Calculated properties

- Al₂CuRh [Fm-3m, #225]: vdW-DF3-opt2 volume of the unit cell (Z = 4) 212.2 Å³
- Al₂CaSiS₆ [P4/ncc, #130]: r2SCAN meta-GGA conventional cell volume 937.2 Å³, number of atoms in the cell 40, volume per atom 23.43 Å³
- Pb₅S₄Te [Immm, #71]: PET-OMAD-S (machine-learned potential) volume of the unit cell 546.2 Å³, number of formula units Z 2, volume per atom 27.31 Å³
- PtPd₄Nb₂ [C2/m, #12]: r2SCAN meta-GGA conventional cell volume 217.7 Å³, number of formula units Z 2
- InAgSe₂ [R-3m, #166]: DFT (PBEsol) conventional cell volume (hexagonal axes, Z = 3) 259.9 Å³, volume per atom 21.66 Å³
- CuAgN2C2O2 [P-1]: SevenNet-l3i5+D3(BJ) (machine-learned potential) volume of the conventional unit cell 115.9 Å³, number of atoms in the cell 8
- MoWNb [Fmm2, #42]: r2SCAN meta-GGA cell volume V 196.8 Å³, number of atoms in the cell 12
- KCN [P63mc]: r2SCAN meta-GGA cell volume (Z = 2) 185.5 Å³, volume per atom 30.92 Å³
- ZnLaNi2As2 [P-3m1]: MS0 unit cell volume (6 atoms) 98.66 Å³
- ZnBe₂Cd₂Te₅ [R3m, #160]: SevenNet-0 (machine-learned potential) cell volume V (hexagonal axes, Z = 3) 872.0 Å³, volume per atom 29.07 Å³
- Pt₂Sr₂Sb₃As [Amm2, #38]: DFT (PBEsol) volume of the conventional unit cell 400.0 Å³, number of formula units Z 2
- IrZrHfP [Pm, #6]: DFT (PBE) volume of the unit cell 144.3 Å³, number of formula units Z 2